compound; symmetry; functional; result
CoRu3V4; P4/mmm; r²SCAN; volume of the unit cell (8 atoms) 104.7 Å³
Ba2ScBiO6; R-3; MACE-MPA-0 (machine-learned potential); "unit cell volume (hexagonal axes, Z = 3) 458.8 Å³; volume per atom 15.29 Å³"
C4MoSi3; P3m1; r²SCAN; "volume of the conventional unit cell 88.05 Å³; number of formula units Z 1; volume per atom 11.01 Å³"
InPbTe; C2/m; optPBE-vdW; cell volume (12 atoms) 482.4 Å³
SrCaCu; Fmmm; GGA-PBE; "conventional cell volume 772.3 Å³; number of formula units Z 8"
NbSi2Ti2; P4/mbm; WC; unit cell volume (10 atoms) 151.9 Å³
NiRuW2; Pmm2; LDA; unit cell volume (Z = 1) 54.12 Å³
MgMnMo2N4; P-3m1; SevenNet-l3i5 (machine-learned potential); "cell volume 78.62 Å³; number of atoms in the cell 8; volume per atom 9.827 Å³"
BiSSc2; R-3m; r²SCAN; unit-cell volume (hexagonal axes, 12 atoms) 263.3 Å³
CuKTe; Cmcm; r²SCAN; "cell volume 499.4 Å³; number of formula units Z 4; volume per atom 41.61 Å³"
ZnAl2SnN4; Pm; r²SCAN; cell volume V (Z = 1) 95.33 Å³
O8Si3Te; C2; r²SCAN; volume of the conventional unit cell (24 atoms) 367.0 Å³
MnPSe3; C2; rev-vdW-DF2; "unit cell volume 433.3 Å³; number of formula units Z 4; volume per atom 21.67 Å³"
La2NiSiTe6; P4/mmm; PET-OMat-S (machine-learned potential); "unit cell volume 291.2 Å³; number of atoms in the cell 10"
Li2NaSb; Fm-3m; r²SCAN+rVV10; volume of the unit cell (16 atoms) 311.2 Å³
CoGa5U; P4/mmm; PET-OMat-S (machine-learned potential); "cell volume V 121.5 Å³; number of atoms in the cell 7; volume per atom 17.36 Å³"
CuK4P2S8; P-1; MACE-MPA-0+D3(BJ) (machine-learned potential); "volume of the unit cell (Z = 1) 375.5 Å³; volume per atom 25.04 Å³"
CuPt-ordered InAlP2; R3m; GGA-PBEsol; "cell volume (hexagonal axes, 12 atoms) 273.7 Å³; volume per atom 22.81 Å³"
Ru2GaAl; P4/mmm; r²SCAN; "unit cell volume 53.44 Å³; number of formula units Z 1"
GeNi2Pd3Si2V; Pm; SevenNet-l3i5 (machine-learned potential); "volume of the conventional unit cell 122.5 Å³; number of atoms in the cell 9"
CaLaAsS; R3m; r²SCAN; unit cell volume (hexagonal axes, 12 atoms) 323.0 Å³
fluorite-type H2Ti; -; rVV10; unit-cell volume (Z = 4) 87.84 Å³
In4AlAs2P2Sb; C2; PBE+D3(BJ); "volume of the unit cell 541.2 Å³; number of atoms in the cell 20"
GeSiTi; P4/mmm; PET-OMat-S (machine-learned potential); "unit cell volume 92.24 Å³; number of atoms in the cell 6; volume per atom 15.37 Å³"